Calculations on ZnInPSe (R3m) with r2SCAN+rVV10 yield a density of 4.99 g/cm³, an energy above competing phases of 19 meV/atom and a cohesive energy of 3.21 eV/atom.
Calculations on Pb3TiO4 (Pm) with r2SCAN+U+rVV10 yield a density of 9.05 g/cm³, an energy above competing phases of 23 meV/atom and a states at Fermi level of 0.08 per eV per atom.
With r2SCAN+U, we obtain for CrV3O7 (P-1) a density of 4.76 g/cm³ and an energy above competing phases of 2 meV/atom.
With r2SCAN meta-GGA, we obtain for CsInP₂O₇ (P2₁/c) a density of 4.14 g/cm³.
With r2SCAN meta-GGA, we obtain for Cu₂CdSiTeSe₃ (Cm) a density of 5.53 g/cm³, an energy above competing phases of 21 meV/atom and a cohesive energy of 3.32 eV/atom.
With r2SCAN+U, we obtain for FeF₄ (I4₁/a) a density of 3.49 g/cm³ and an energy above competing phases of 29 meV/atom.
Calculations on Pd₂O(SO₄) (I4̄2d) with r2SCAN+rVV10 yield a density of 5.60 g/cm³, an energy above competing phases of 36 meV/atom and a cohesive energy of 4.22 eV/atom.
Calculations on MgSn₂Sb₂ (I4₁/amd) with r2SCAN+rVV10 yield a density of 4.86 g/cm³, an energy above competing phases of 43 meV/atom, a cohesive energy of 3.00 eV/atom and a states at Fermi level of 0.08 per eV per atom.
With r2SCAN meta-GGA, we obtain for ZrMoGe₄ (Cmmm) a density of 7.992 g/cm³, a mean distance to the nearest neighbour of 2.786 Å, a lattice constant a of 4.834 Å, a lattice constant b of 8.542 Å, a lattice constant c of 4.807 Å and a mean distance from the Zr site to its 10 nearest neighbours of 2.806 Å.
Calculations on SmAgUO5 (R3m) with r2SCAN meta-GGA yield a density of 7.61 g/cm³ and an energy above competing phases of 70 meV/atom.
Calculations on PdSO3 (P21/m) with r2SCAN+rVV10 yield a density of 4.44 g/cm³, an energy above competing phases of 53 meV/atom and a cohesive energy of 4.20 eV/atom.
With r2SCAN meta-GGA, we obtain for InAg₂SnBi (C2/m) a density of 8.630 g/cm³, a mean distance to the nearest neighbour of 2.859 Å, a lattice constant a of 13.68 Å, a lattice constant b of 4.714 Å, a lattice constant c of 10.30 Å and a β of the conventional cell of 130.3 °.
With r2SCAN meta-GGA, we obtain for RhRu₂O₆ (P4₂/mnm) a density of 7.09 g/cm³, an energy above competing phases of -2 meV/atom, a cohesive energy of 5.03 eV/atom and a states at Fermi level of 0.63 per eV per atom.
With r2SCAN+rVV10, we obtain for Ba2ZnWO6 (Fm-3m) a density of 7.74 g/cm³, an energy above competing phases of -32 meV/atom and a cohesive energy of 5.92 eV/atom.
With r2SCAN+rVV10, we obtain for ordered MoTe₁.₅Se₀.₅ (P6₃/mmc) a density of 7.38 g/cm³, an energy above competing phases of 9 meV/atom and a cohesive energy of 4.11 eV/atom.
With r2SCAN+U, we obtain for CsTiCl₃ (C2/m) a density of 3.27 g/cm³ and an energy above competing phases of -79 meV/atom.
Calculations on Cr₆AlSi₂B₆ (Cmmm) with DFT (PBEsol) yield a density of 5.75 g/cm³, an energy above competing phases of 18 meV/atom and a states at Fermi level of 0.31 per eV per atom.
Calculations on beta-Li₃PO₄ (Pmn2₁) with r2SCAN meta-GGA yield a density of 2.51 g/cm³, an energy above competing phases of -151 meV/atom and a cohesive energy of 5.02 eV/atom. In the lab, Li3PO4 (Pmn21) shows a density of 2.46 g/cm³ (lithiophosphate, measured specific gravity).
Calculations on Al₂O₃-ZnO-In₂O₃ glass (molar ratio 28.9:51.9:19.3) with r2SCAN+rVV10 (remark: a learned potential made the glass) yield a density of 5.10 g/cm³.
Calculations on La₂O₂(O₂) (P1̄) with r2SCAN+rVV10 yield a density of 5.27 g/cm³, an energy above competing phases of 114 meV/atom and a cohesive energy of 6.39 eV/atom.
Calculations on Co₄Ni₃ (R3̄m) with r2SCAN+rVV10 yield a density of 9.30 g/cm³, an energy above competing phases of 38 meV/atom, a cohesive energy of 4.94 eV/atom and a states at Fermi level of 0.85 per eV per atom.
Calculations on Cs₄MgBi₂ (I4/mcm) with r2SCAN meta-GGA yield a density of 4.60 g/cm³, an energy above competing phases of 92 meV/atom, a cohesive energy of 1.75 eV/atom and a states at Fermi level of 0.66 per eV per atom.
With r2SCAN+rVV10, we obtain for Al₂O₃-SrO-HfO₂ glass (molar ratio 41.8:41.1:17) (remark: a learned potential made the glass) a density of 4.39 g/cm³.
With r2SCAN meta-GGA, we obtain for Nb₄N₅ (I4/m) a density of 7.24 g/cm³, an energy above competing phases of 26 meV/atom, a cohesive energy of 6.74 eV/atom and a states at Fermi level of 0.20 per eV per atom.
Calculations on SrCaZnTeO₆ (Cm) with r2SCAN meta-GGA yield a density of 5.660 g/cm³, a mean distance to the nearest neighbour of 2.038 Å, a lattice constant a of 9.606 Å, a lattice constant b of 5.562 Å, a lattice constant c of 5.607 Å and a β of the conventional cell of 125.3 °.
With r2SCAN+rVV10, we obtain for PSeAt (P2₁/c) a density of 5.70 g/cm³ and a formation energy with spin-orbit coupling of 0.001 eV/atom.
Calculations on Se₇₀Te₂₅P₅ glass with r2SCAN+rVV10 (remark: a learned potential made the glass) yield a density of 4.64 g/cm³.
With r2SCAN meta-GGA, we obtain for Ca₂LaPI₄ (P3m1) a density of 4.08 g/cm³, an energy above competing phases of 44 meV/atom and a cohesive energy of 3.87 eV/atom.
With r2SCAN meta-GGA, we obtain for MgTe (F-43m) a density of 3.733 g/cm³, a mean distance to the nearest neighbour of 2.800 Å, a lattice constant a of 6.466 Å and a mean distance from the Mg site to its 4 nearest neighbours of 2.800 Å. In experiments on MgTe (F-43m), a = 6.42 Å (zincblende). In experiments on MgTe (wurtzite, P63mc), the density is 3.85 g/cm³.
Calculations on ThZr₁₅O₃₂ (P1) with PBE0 yield a density of 6.10 g/cm³ and an energy above competing phases of 26 meV/atom.
Calculations on GdAgHg₇Cd₃Te₄Se₈ (P1) with r2SCAN+rVV10 yield a density of 7.02 g/cm³, an energy above competing phases of 98 meV/atom and a cohesive energy of 2.43 eV/atom.
Calculations on GeTiO₄ (Cc) ((100)-plane biaxial strain: +2%) with r2SCAN meta-GGA (remark: doubtful: the cells may differ in a second way, such as a distortion that only some of them made, so their differences needn't come from the stated change) yield a density of 2.453 g/cm³ and a strain normal to the (100) plane of -0.757 %.